Calculated properties

According to r2SCAN+rVV10 with HSE06 band edges, tetragonal Dy2O2Te(101) grown on orthorhombic Zn2SnO4(001) [spinel (100)] (remark: 4f levels left out) has a valence-band edge of Dy2O2Te above that of Zn2SnO4 of 2.19 eV and a conduction-band edge of Dy2O2Te above that of Zn2SnO4 of 1.04 eV. According to r2SCAN+rVV10 with HSE06 band edges, F-43m GaP(110) on F-43m CuBr(110) (remark: not checked against measurements) has a valence-band edge of GaP above that of CuBr of 0.08 eV and a conduction-band edge of GaP above that of CuBr of 0.11 eV. At the r2SCAN+rVV10 with HSE06 band edges level, hexagonal BN(0001) grown on tetragonal PrOI(001) (remark: 4f levels left out) shows a valence-band edge of BN above that of PrOI of -0.208 eV and a conduction-band edge of BN above that of PrOI of 0.989 eV. According to r2SCAN+rVV10 with HSE06 band edges, cubic CsAu(110) grown on hexagonal MoTe2(0001) has a valence-band edge of CsAu above that of MoTe2 of 0.844 eV and a conduction-band edge of CsAu above that of MoTe2 of 0.705 eV. According to r2SCAN+rVV10 with HSE06 band edges, zircon-type GdVO4(110) grown on tetragonal Si3Ge(210) [diamond structure (310)] (remark: 4f levels left out) has a valence-band edge of GdVO4 above that of Si3Ge of -3.56 eV and a conduction-band edge of GdVO4 above that of Si3Ge of 0.08 eV. According to r2SCAN+rVV10 with HSE06 band edges, hexagonal InGaO3(0001) grown on cubic C(111) has a valence-band edge of InGaO3 above that of C of -0.345 eV and a conduction-band edge of InGaO3 above that of C of -2.35 eV. At the r2SCAN+rVV10 with HSE06 band edges level, I41/a HfGeO4(001) on R3m Sb2TeSe2(0001) shows a valence-band edge of HfGeO4 above that of Sb2TeSe2 of -3.71 eV and a conduction-band edge of HfGeO4 above that of Sb2TeSe2 of 2.03 eV. At the r2SCAN+rVV10 with HSE06 band edges level, cubic AlAs(110) grown on spinel ZnCr2O4(110) shows a valence-band edge of AlAs above that of ZnCr2O4 of 1.53 eV and a conduction-band edge of AlAs above that of ZnCr2O4 of -0.75 eV.